DFT results

crystal & symmetry & method & remark & result \\
\hline
cubic Al$_7$W$_{17}$Ti$_8$ & Fm-3m, no. 225 & r²SCAN & - & volume of the conventional unit cell 2017 Å³; number of formula units Z 4 \\
MgAuP & Pnma & GGA-PBE & - & volume of the conventional unit cell 215.3 Å³; number of formula units Z 4 \\
tetragonal Ca$_2$SO & P4/mmm, no. 123 & GGA-PBE & - & volume of the conventional unit cell (4 atoms) 76.80 Å³; volume per atom 19.20 Å³ \\
monoclinic SnSc$_2$Te$_4$ & C2/m, no. 12 & r²SCAN & - & volume of the conventional unit cell 454.3 Å³; number of formula units Z 2 \\
orthorhombic TiW$_4$C$_5$ & Amm2, no. 38 & HSEsol & - & volume of the conventional unit cell 203.6 Å³; number of atoms in the cell 20 \\
orthorhombic Sn$_5$S$_4$Se & Immm, no. 71 & DFT-LDA & - & volume of the conventional unit cell 472.5 Å³; number of atoms in the cell 20; volume per atom 23.62 Å³ \\
tetragonal Ni$_{15}$Fe$_4$Mn & P4/mmm, no. 123 & PET-OMat-S (machine-learned potential) & - & volume of the conventional unit cell (Z = 1) 221.3 Å³ \\
rhombohedral CuRb$_3$S$_2$ & R-3c, no. 167 & r²SCAN+rVV10 & - & volume of the conventional unit cell (hexagonal axes, 36 atoms) 1207 Å³ \\
tetragonal PdCo$_7$ & P4/mmm, no. 123 & r²SCAN & - & volume of the conventional unit cell 92.24 Å³; number of formula units Z 1 \\
Ga2BrCl & Amm2 & HSE06+D3(BJ) & doubtful: it relaxed to a cell whose proportions differ from the given one's by over 8% & volume of the conventional unit cell 216.9 Å³; number of formula units Z 2 \\
cubic TiS2 & Fd-3m & WC & - & volume of the conventional unit cell (48 atoms) 890.8 Å³; volume per atom 18.56 Å³ \\
tetragonal Ca$_2$SbH & P4/nmm, no. 129 & r²SCAN & - & volume of the conventional unit cell 182.5 Å³; number of formula units Z 2 \\
TaHfSi2 & R-3m & GGA-PBEsol & - & volume of the conventional unit cell (hexagonal axes) 210.2 Å³; number of formula units Z 3 \\
tetragonal elemental iodine & I4/mmm, no. 139 & rev-vdW-DF2 & - & volume of the conventional unit cell (2 atoms) 75.84 Å³; volume per atom 37.92 Å³ \\
orthorhombic InHoBa$_2$Se$_5$ & Cmc2$_1$, no. 36 & r²SCAN+rVV10 & - & volume of the conventional unit cell 1064 Å³; number of atoms in the cell 36 \\
tetragonal NbRuBa$_2$O$_6$ & P4/mmm, no. 123 & GGA-PBEsol & - & volume of the conventional unit cell 130.6 Å³; number of atoms in the cell 10; volume per atom 13.06 Å³ \\
orthorhombic Cu$_{23}$O$_{12}$ & P222, no. 16 & r²SCAN & - & volume of the conventional unit cell (Z = 1) 437.8 Å³; volume per atom 12.51 Å³ \\
tetragonal Zn$_4$PS$_2$Cl & I4/mmm, no. 139 & SevenNet-0 (machine-learned potential) & - & volume of the conventional unit cell (16 atoms) 293.2 Å³ \\
Ba2AuC2 & C2/m & GGA-PBE & - & volume of the conventional unit cell (10 atoms) 285.7 Å³ \\
seligmannite (CuPbAsS$_3$) & - & r²SCAN & - & volume of the conventional unit cell 555.6 Å³; number of formula units Z 4; volume per atom 23.15 Å³ \\
trigonal VTiCN & P3m1, no. 156 & PET-OMat-S (machine-learned potential) & - & volume of the conventional unit cell (4 atoms) 38.12 Å³ \\
half-Heusler IrZrAs & F-43m, no. 216 & r²SCAN+rVV10 & - & volume of the conventional unit cell (12 atoms) 227.6 Å³ \\
tetragonal CdRb$_2$Cl$_2$Br$_2$ & I4/mmm, no. 139 & GGA-PBEsol & - & volume of the conventional unit cell (Z = 2) 454.7 Å³ \\
monoclinic ZrSc$_4$O & C2/c, no. 15 & r²SCAN & - & volume of the conventional unit cell (24 atoms) 477.4 Å³ \\